Simulation summary

ZnKP (No. 194) by PBEsol (remark: without LO-TO splitting) => highest Γ-point phonon frequency 327 1/cm
Pt3Ni2Th (No. 191) by r²SCAN => mean atomic volume 16.5 Å³/atom
In3ZnPd3 (No. 166) by r²SCAN => Pd 4d projected DOS at the Fermi level (states/eV per Pd atom) 0.24, Zn 3d projected DOS at the Fermi level (states/eV per Zn atom) 0.007, In 5s projected DOS at the Fermi level (states/eV per In atom) 0.088, In 5p projected DOS at the Fermi level (states/eV per In atom) 0.43
Al6Cu2NiPt (No. 156), neutral Al vacancy (V(Al)) (site 3 of 6), 30-atom supercell by PBEsol => density of electronic states g(E) within roughly 0.4 eV on either side of the Fermi level 0.235 states/eV per atom